Calculated properties

formula & symmetry & functional & density of states at the Fermi level [per eV per atom] \\
\hline
tetragonal Al$_2$MnRh & P4/mmm & DFT-r2SCAN & 0.32 \\
ScGeO & P4/nmm & DFT-r2SCAN & 0.18 \\
tetragonal Ga$_3$NiPt$_4$Sr$_2$ & P$\bar{4}$m2 & DFT-r2SCAN & 0.47 \\
orthorhombic Al$_3$SiY$_2$ & Pmm2 & DFT-r2SCAN & 0.37 \\
Sr2AgAl4Si3 & P-4m2 & DFT-r2SCAN & 0.31 \\
tetragonal Al$_4$CaRuSi$_2$ & P4/mmm & DFT-r2SCAN & 0.25 \\
orthorhombic Pr$_3$Sn$_5$ & Cmcm & DFT-r2SCAN & 0.64 \\
tetragonal FeTi$_4$ & I4/mmm & DFT-r2SCAN & 0.86 \\
trigonal Rh$_3$ScZn$_2$ & P$\bar{3}$m1 & DFT-r2SCAN & 0.45 \\
hexagonal C$_2$GaNb$_4$Sn & P$\bar{6}$m2 & DFT-r2SCAN & 0.45 \\
YbAg2Se2 & P-3m1 & DFT-r2SCAN & 0.30 \\
TiP-type AsHf & - & DFT-r2SCAN & 0.29 \\
monoclinic NbSe$_6$Ti$_2$ & C2/m & r²SCAN+rVV10 & 0.39 \\
hexagonal Ba$_2$Rh$_{12}$Si$_7$ & P$\bar{6}$ & DFT-r2SCAN & 0.51 \\
ScIrGe2 & Immm & DFT-r2SCAN & 0.34 \\
CaPtAl4Ge2 & R-3m & DFT-r2SCAN & 0.30 \\
orthorhombic CuZn$_2$ & Cmcm & DFT-r2SCAN & 0.24 \\
trigonal Br$_9$K$_3$Mn$_2$Tl & P$\bar{3}$m1 & r²SCAN+U+rVV10 & 0.12 \\
Ca2In8Al & P4/mmm & DFT-r2SCAN & 0.39 \\
tetragonal Mg$_4$Pd$_{15}$Ta & P4/mmm & DFT-r2SCAN & 0.73 \\
hexagonal CsRb$_{14}$Tl$_{27}$ & P$\bar{6}$2m & DFT-r2SCAN & 0.40 \\
trigonal Ni$_4$Sc$_3$Sn$_2$ & P$\bar{3}$m1 & DFT-r2SCAN & 0.65 \\
Y3Rh9GeB2 & P-3m1 & DFT-r2SCAN & 0.55 \\
ScNi2Zn & Fm-3m & DFT-r2SCAN & 0.69 \\